1. tetragonal BeHg3S4 (space group I-42m): r2SCAN with independent particles and HSE06's gap, at long wavelengths long-wavelength birefringence in the independent-particle approximation 0.039, independent-particle refractive index in the long-wavelength limit 2.68
2. trigonal Ga8Ge2As8H9Cl8F (space group P3m1): r2SCAN with independent particles and HSE06's gap, at long wavelengths long-wavelength birefringence in the independent-particle approximation 0.447, independent-particle refractive index in the long-wavelength limit 2.34
3. orthorhombic Ga5As5H5I2BrCl2 (space group Pmn2_1): r2SCAN with independent particles and HSE06's gap, at long wavelengths long-wavelength birefringence in the independent-particle approximation 0.190, independent-particle refractive index in the long-wavelength limit 2.33
4. orthorhombic CrScOSe2 (space group Pnma): an independent-particle absorption spectrum (r2SCAN, shifted to HSE06's gap) long-wavelength birefringence in the independent-particle approximation 0.284, difference in optical absorption threshold between polarizations 0.09 eV, independent-particle refractive index in the long-wavelength limit 3.10, independent-particle electronic dielectric constant 9.62, photovoltaic efficiency limit for an absorber thickness of 50 nm 13.4 %, calculated optical absorption edge minus bandgap 0.44 eV
5. InSe (space group R3m): r2SCAN with independent particles and HSE06's gap, at long wavelengths long-wavelength birefringence in the independent-particle approximation 0.207, independent-particle refractive index in the long-wavelength limit 2.79